{"formula": "Ta2BiS7", "sg": "No. 12", "xc": "r2SCAN+rVV10", "magnetic moment per atom [μB per atom]": 0.00}
{"formula": "KAgSbBr5", "sg": "C2/c", "xc": "r2SCAN+rVV10", "E_hull [meV/atom]": 57, "cohesive energy [eV atom⁻¹]": 2.69, "density [g/cc]": 4.16, "ΔHf (incl. SOC) [eV atom⁻¹]": -0.892}
{"formula": "CdZn3Te4", "sg": "P-43m", "xc": "r2SCAN+rVV10", "(Vxx − Vyy)/Vzz at the Te site": 0.00}
{"formula": "InPd3Sr3", "sg": "No. 63", "xc": "r²SCAN", "atomic volume [Å3/atom]": 26.5}
{"formula": "CuNi3", "sg": "No. 139", "xc": "r²SCAN", "magnetisation μ0M [T]": 0.48, "spin polarisation at the Fermi level [%]": -69}
{"formula": "oP10-iron tetraboride", "xc": "r²SCAN", "a-axis thermal pressure coefficient at 300 K [MPa/K]": 6.1, "b-axis thermal pressure coefficient at 300 K [MPa/K]": 4.8, "thermal pressure slope ∂Pth/∂T along c at 300 K [MPa/K]": 3.4}
{"formula": "ordered Ga0.25Al0.75N", "sg": "No. 6", "xc": "r²SCAN", "44 component of the elastic stiffness tensor in Voigt notation [GPa]": 129, "55 component of the elastic stiffness tensor in Voigt notation [GPa]": 114, "66 component of the elastic stiffness tensor in Voigt notation [GPa]": 114, "15 component of the elastic stiffness tensor in Voigt notation [GPa]": 0.0, "25 component of the elastic stiffness tensor in Voigt notation [GPa]": -1.2, "35 component of the elastic stiffness tensor in Voigt notation [GPa]": 0.7}
{"formula": "stannite Cu2HgGeS4", "sg": "I-42m", "xc": "r²SCAN", "mean atoms-in-molecules (AIM) charge on Cu [e]": 0.55, "mean atoms-in-molecules (AIM) charge on Hg [e]": 0.59, "mean atoms-in-molecules (AIM) charge on Ge [e]": 1.35, "mean atoms-in-molecules (AIM) charge on S [e]": -0.76}